DFT results

According to r2SCAN with HSE06 band edges, N_Se in tetragonal Cu₂AgPSe₄ (space group I4̄2m) has an acceptor ionization energy (0/−) of 0.04 eV and a (0/−) defect level below the bottom of the conduction band of 1.21 eV.
At the HSE06 level, V_O in witherite (BaCO₃) (space group Pnma) (site 8d at 0.08 0.04 0.82) shows a (2+/+) defect level above the top of the valence band of 1.64 eV, a (2+/+) defect level below the bottom of the conduction band of 4.64 eV, a (+/0) defect level above the top of the valence band of 2.58 eV, a donor ionization energy (+/0) of 3.69 eV, an acceptor ionization energy (0/−) of 6.06 eV and a (0/−) defect level below the bottom of the conduction band of 0.21 eV.
According to r2SCAN with HSE06 band edges, Hᵢ in orthorhombic BiSrO₂Br (space group Cmcm) has a (+/−) defect level above the top of the valence band of 3.11 eV and a (+/−) defect level below the bottom of the conduction band of 1.14 eV.
According to DD-RSH-CAM, V_O in rhombohedral PtZnSr₃O₆ (space group R3̄c) (remark: further charges may be stable) has a (2+/+) defect level above the top of the valence band of 1.16 eV, a (2+/+) defect level below the bottom of the conduction band of 4.51 eV, a (+/0) defect level above the top of the valence band of 2.31 eV and a donor ionization energy (+/0) of 3.36 eV.
At the HSE06 level, V_Se in rhombohedral InHgAsSe (space group R3m) (remark: further charges may be stable) shows a (2+/+) defect level above the top of the valence band of 0.19 eV, a (2+/+) defect level below the bottom of the conduction band of 0.01 eV, a (+/0) defect level above the top of the valence band of 0.20 eV and a donor ionization energy (+/0) of 0.00 eV.
According to r2SCAN, N_O in a-ZrO₂ (mean over sites) (remark: the same calculation in HSE06 failed its lab check; a learned potential made the glass) has a (+/0) defect level above the top of the valence band of 1.68 eV, an acceptor ionization energy (0/−) of 1.23 eV and a (+/−) defect level above the top of the valence band of 1.45 eV.
At the DD-RSH-CAM level, H vacancy in Na2PtH6 (space group Fm-3m) shows a (+/0) defect level above the top of the valence band of 3.39 eV, a donor ionization energy (+/0) of 2.67 eV, an acceptor ionization energy (0/−) of 4.74 eV and a (0/−) defect level below the bottom of the conduction band of 1.31 eV.
According to r2SCAN+rVV10 with HSE06 band edges, Hᵢ in orthorhombic ordered Mg₀.₅Cd₀.₅Te (space group Pmn2₁) has a (+/−) defect level above the top of the valence band of 1.17 eV and a (+/−) defect level below the bottom of the conduction band of 1.19 eV.
According to HSE06, Mg_Y in cubic YLa₃O₆ (space group Ia3̄) (remark: further charges may be stable) has a (2+/+) defect level above the top of the valence band of 0.58 eV, a (2+/+) defect level below the bottom of the conduction band of 3.96 eV, a (+/−) defect level above the top of the valence band of 1.06 eV and a (+/−) defect level below the bottom of the conduction band of 3.47 eV.
According to r2SCAN+rVV10 with HSE06 band edges, V_Se in monoclinic Cd₂Mg₂TeSe₃ (space group C2) (site 4c at 0.25 0.24 0.26) (remark: further charges may be stable) has a (2+/0) defect level above the top of the valence band of 1.23 eV and a (2+/0) defect level below the bottom of the conduction band of 1.15 eV.
At the HSE06 level, interstitial O in Y2Mo3O12 (space group Pba2) shows a (2+/+) defect level above the top of the valence band of 0.68 eV, a (2+/+) defect level below the bottom of the conduction band of 4.35 eV, a (+/0) defect level above the top of the valence band of 1.58 eV, a donor ionization energy (+/0) of 3.46 eV, a (0/2−) defect level above the top of the valence band of 3.22 eV and a (0/2−) defect level below the bottom of the conduction band of 1.82 eV.
At the HSE06 level, V_Zr in monoclinic ZrCu₂Na₂S₄ (space group C2/m) shows a (2−/3−) defect level above the top of the valence band of 0.63 eV and a (2−/3−) defect level below the bottom of the conduction band of 0.11 eV.